Computed values

According to r2SCAN meta-GGA, tetragonal Ba2Au4AlGe3 (#115) has a bare intraband plasma frequency ħω_p of 4.65 eV, a lowest of the three principal unscreened plasma energies of 3.80 eV, a lowest volume plasmon energy Ep of 11.90 eV, a localised surface plasmon Q factor (−ε1/ε2) for 633 nm light of 0.08, a solar absorptance αs (opaque) of 41 % and a visible light transmittance of a 10 nm film of 30 %.
According to r2SCAN meta-GGA, tetragonal ZrPd7Sb2 (#139) has a bare intraband plasma frequency ħω_p of 3.03 eV, a lowest of the three principal unscreened plasma energies of 2.84 eV, a localised surface plasmon Q factor (−ε1/ε2) for 633 nm light of 0.10, a solar absorptance αs (opaque) of 41 %, a visible light transmittance of a 10 nm film of 15 % and a hyperbolic window width of 0.00 eV.
At the r2SCAN meta-GGA level, orthorhombic Gd2FeCo2 (#71) shows a bare intraband plasma frequency ħω_p of 3.60 eV, a lowest of the three principal unscreened plasma energies of 2.93 eV, a lowest volume plasmon energy Ep of 8.11 eV, a localised surface plasmon Q factor (−ε1/ε2) for 633 nm light of 0.06, a solar absorptance αs (opaque) of 43 % and a visible light transmittance of a 10 nm film of 26 %.
According to r2SCAN meta-GGA, ErNi4P2 (P42/mnm) has a bare intraband plasma frequency ħω_p of 2.84 eV, a lowest of the three principal unscreened plasma energies of 2.62 eV, a lowest volume plasmon energy Ep of 19.30 eV, a localised surface plasmon Q factor (−ε1/ε2) for 633 nm light of 0.26, a solar absorptance αs (opaque) of 43 % and a visible light transmittance of a 10 nm film of 36 %.
According to r2SCAN+rVV10, hexagonal SrAu3Bi3 (#176) has a bare intraband plasma frequency ħω_p of 1.67 eV, a lowest of the three principal unscreened plasma energies of 1.42 eV, a lowest volume plasmon energy Ep of 10.98 eV, a solar absorptance αs (opaque) of 42 %, a visible light transmittance of a 10 nm film of 20 % and a hyperbolic window width of 0.00 eV.
At the r2SCAN meta-GGA level, Sc3Au4Si2 (C2/m) shows a bare intraband plasma frequency ħω_p of 3.51 eV, a lowest of the three principal unscreened plasma energies of 3.16 eV, a lowest volume plasmon energy Ep of 13.63 eV, a solar absorptance αs (opaque) of 45 %, a visible light transmittance of a 10 nm film of 27 % and a hyperbolic window width of 0.00 eV.
At the r2SCAN meta-GGA level, orthorhombic GdCoC2 (#38) shows a bare intraband plasma frequency ħω_p of 2.02 eV, a lowest of the three principal unscreened plasma energies of 1.85 eV, a lowest volume plasmon energy Ep of 16.26 eV, a solar absorptance αs (opaque) of 56 %, a visible light transmittance of a 10 nm film of 33 % and a hyperbolic window width of 0.00 eV.
According to r2SCAN meta-GGA, hexagonal Zr6RhSb2 (#189) has a bare intraband plasma frequency ħω_p of 3.32 eV, a lowest of the three principal unscreened plasma energies of 2.05 eV, a lowest volume plasmon energy Ep of 16.77 eV, a solar absorptance αs (opaque) of 44 %, a visible light transmittance of a 10 nm film of 23 % and a hyperbolic window width of 0.00 eV.
According to r2SCAN meta-GGA, orthorhombic YMgPt (#62) has a bare intraband plasma frequency ħω_p of 3.69 eV, a lowest of the three principal unscreened plasma energies of 2.84 eV, a lowest volume plasmon energy Ep of 12.60 eV, a localised surface plasmon Q factor (−ε1/ε2) for 633 nm light of 0.37, a solar absorptance αs (opaque) of 38 % and a visible light transmittance of a 10 nm film of 28 %.
According to r2SCAN meta-GGA, tetragonal Sr2CaPd4In3 (#115) has a bare intraband plasma frequency ħω_p of 4.24 eV, a lowest of the three principal unscreened plasma energies of 3.92 eV, a lowest volume plasmon energy Ep of 10.17 eV, a localised surface plasmon Q factor (−ε1/ε2) for 633 nm light of 0.86, a solar absorptance αs (opaque) of 35 % and a visible light transmittance of a 10 nm film of 46 %.
At the r2SCAN meta-GGA level, trigonal Zn2Al7 (#162) shows a bare intraband plasma frequency ħω_p of 11.13 eV, a lowest volume plasmon energy Ep of 15.67 eV, a localised surface plasmon Q factor (−ε1/ε2) for 633 nm light of 1.4, a solar absorptance αs (opaque) of 10 %, a visible light transmittance of a 10 nm film of 8 % and a hyperbolic window width of 0.00 eV.
At the r2SCAN meta-GGA level, cubic BaHg4F12 (#229) shows a bare intraband plasma frequency ħω_p of 2.64 eV, a lowest volume plasmon energy Ep of 1.80 eV, a width of the transparent region above the plasmon frequency of 2.91 eV, a solar absorptance αs (opaque) of 56 %, a visible light transmittance of a 10 nm film of 96 % and an average interband ε₂ between 800 and 2500 nm of 1.3.
At the r2SCAN meta-GGA level, orthorhombic AgAu5 (#38) shows a bare intraband plasma frequency ħω_p of 8.28 eV, a lowest of the three principal unscreened plasma energies of 7.90 eV, a lowest volume plasmon energy Ep of 22.35 eV, a localised surface plasmon Q factor (−ε1/ε2) for 633 nm light of 3.5, a solar absorptance αs (opaque) of 20 % and a visible light transmittance of a 10 nm film of 53 %.
At the r2SCAN meta-GGA level, Sc8C3OS4 (R-3m) shows a bare intraband plasma frequency ħω_p of 3.74 eV, a lowest of the three principal unscreened plasma energies of 3.47 eV, a lowest volume plasmon energy Ep of 1.28 eV, a width of the transparent region above the plasmon frequency of 0.26 eV, a solar absorptance αs (opaque) of 63 % and a visible light transmittance of a 10 nm film of 48 %.
According to r2SCAN meta-GGA, rhombohedral Ag6Zn3Al2 (#166) has a bare intraband plasma frequency ħω_p of 7.05 eV, a lowest of the three principal unscreened plasma energies of 6.88 eV, a lowest volume plasmon energy Ep of 9.52 eV, a localised surface plasmon Q factor (−ε1/ε2) for 633 nm light of 1.2, a solar absorptance αs (opaque) of 19 % and a visible light transmittance of a 10 nm film of 24 %.
At the r2SCAN meta-GGA level, hexagonal NbRhGa (#187) shows a bare intraband plasma frequency ħω_p of 5.63 eV, a lowest of the three principal unscreened plasma energies of 4.66 eV, a lowest volume plasmon energy Ep of 13.65 eV, a solar absorptance αs (opaque) of 42 %, a visible light transmittance of a 10 nm film of 13 % and a hyperbolic window width of 0.04 eV.
At the r2SCAN meta-GGA level, hexagonal Ca3PdIn3Si2 (#189) shows a bare intraband plasma frequency ħω_p of 3.25 eV, a lowest of the three principal unscreened plasma energies of 3.18 eV, a lowest volume plasmon energy Ep of 12.83 eV, a solar absorptance αs (opaque) of 45 %, a visible light transmittance of a 10 nm film of 19 % and a hyperbolic window width of 0.00 eV.
According to r2SCAN meta-GGA, tetragonal SmNi4Sn2 (#140) has a bare intraband plasma frequency ħω_p of 3.60 eV, a lowest of the three principal unscreened plasma energies of 3.24 eV, a lowest volume plasmon energy Ep of 14.10 eV, a localised surface plasmon Q factor (−ε1/ε2) for 633 nm light of 0.08, a solar absorptance αs (opaque) of 46 % and a visible light transmittance of a 10 nm film of 32 %.
At the r2SCAN meta-GGA level, VFe9Al2 (P4/mmm) shows a bare intraband plasma frequency ħω_p of 3.20 eV, a lowest of the three principal unscreened plasma energies of 2.71 eV, a lowest volume plasmon energy Ep of 19.17 eV, a localised surface plasmon Q factor (−ε1/ε2) for 633 nm light of 0.21, a solar absorptance αs (opaque) of 37 % and a visible light transmittance of a 10 nm film of 18 %.
At the r2SCAN meta-GGA level, C36 TaZn2 (P63/mmc) shows a bare intraband plasma frequency ħω_p of 2.78 eV, a lowest of the three principal unscreened plasma energies of 2.73 eV, a lowest volume plasmon energy Ep of 17.38 eV, a localised surface plasmon Q factor (−ε1/ε2) for 633 nm light of 0.10, a solar absorptance αs (opaque) of 42 % and a visible light transmittance of a 10 nm film of 27 %.
At the r2SCAN meta-GGA level, tetragonal CrRh2O6 (#136) shows a bare intraband plasma frequency ħω_p of 2.18 eV, a lowest of the three principal unscreened plasma energies of 2.05 eV, a lowest volume plasmon energy Ep of 10.34 eV, a solar absorptance αs (opaque) of 66 %, a visible light transmittance of a 10 nm film of 61 % and a hyperbolic window width of 0.00 eV.
According to r2SCAN meta-GGA, orthorhombic ordered NiSb0.5As0.5 (#57) has a bare intraband plasma frequency ħω_p of 5.85 eV, a lowest of the three principal unscreened plasma energies of 5.76 eV, a lowest volume plasmon energy Ep of 18.65 eV, a localised surface plasmon Q factor (−ε1/ε2) for 633 nm light of 0.70, a solar absorptance αs (opaque) of 34 % and a visible light transmittance of a 10 nm film of 35 %.
At the r2SCAN meta-GGA level, orthorhombic Hf2ZrSe (#63) shows a bare intraband plasma frequency ħω_p of 2.95 eV, a lowest of the three principal unscreened plasma energies of 2.56 eV, a lowest volume plasmon energy Ep of 18.96 eV, a solar absorptance αs (opaque) of 43 %, a visible light transmittance of a 10 nm film of 21 % and a hyperbolic window width of 0.00 eV.